1. CaGaO(BO3) (space group Ccc2): r2SCAN electron effective mass me* along the c direction 0.47 m_e, electron effective mass along b 0.55 m_e, conduction-band effective mass along a 0.56 m_e
2. monoclinic Tl3LaPu2S6 (space group C2/m): r2SCAN+rVV10 electron effective mass along b 20 m_e, me* at 5° from a 22 m_e
3. monoclinic C20H28Na2O26Zn (space group C2/m): r2SCAN+rVV10 conduction-band effective mass along a 2.2 m_e, electron effective mass along b 37 m_e
4. Tl2HgPaI6 (space group R3): r2SCAN+rVV10 me* in the ab plane 20 m_e, electron effective mass me* along the c direction 16 m_e
5. orthorhombic Sn3O2F2 (space group Pnma): r2SCAN+rVV10 electron effective mass along b 0.95 m_e, conduction-band effective mass along a 1.0 m_e, electron effective mass me* along the c direction 1.5 m_e
6. hexagonal Ca3MnN3 (space group P6_3/m): r2SCAN me* in the ab plane 2.6 m_e, electron effective mass me* along the c direction 1.9 m_e
7. triclinic Ni(AsF6)2 (space group P-1): r2SCAN+U+rVV10 conduction-band effective mass along a 3.6 m_e
8. trigonal K2RhO2F (space group P-3m1): r2SCAN me* in the ab plane 4.6 m_e
9. monoclinic CsLiBeCl4 (space group P2_1/m): r2SCAN+rVV10 electron effective mass along b 0.41 m_e, electron effective mass at 19° from [101] 0.42 m_e, electron effective mass at 8° from [10−1] 0.44 m_e
10. monoclinic C4H8CuN2O6 (space group P2_1/c): r2SCAN+rVV10 electron effective mass along b 6.2 m_e, electron effective mass me* along the c direction 9.8 m_e
11. Cs2Mg(SO4)2·6H2O (space group P21/c): r2SCAN electron effective mass along a direction 19° from [001] 0.49 m_e, effective mass of conduction electrons along a direction inclined 19° to the reciprocal lattice vector a* 0.51 m_e, electron effective mass along b 0.53 m_e
12. orthorhombic KBaFeO3 (space group Cmce): r2SCAN+U conduction-band effective mass along a 13 m_e
13. monoclinic CsKUS3 (space group C2/c): r2SCAN+rVV10 electron effective mass along a direction 2° from [001] 3.9 m_e, effective mass of conduction electrons along a direction inclined 2° to the reciprocal lattice vector a* 49 m_e
14. monoclinic PaO(OH)Se (space group P2_1/m): r2SCAN electron effective mass along b 5.0 m_e, electron effective mass along a direction 2° from [001] 8.5 m_e, effective mass of conduction electrons along a direction inclined 2° to the reciprocal lattice vector a* 31 m_e
15. La2MnSbO7 (space group Imma): r2SCAN+U electron effective mass me* along the c direction 0.98 m_e, conduction-band effective mass along a 0.99 m_e, electron effective mass along b 1.2 m_e
16. Cs2ReBr5F (space group I4mm): r2SCAN+rVV10 me* in the ab plane 10 m_e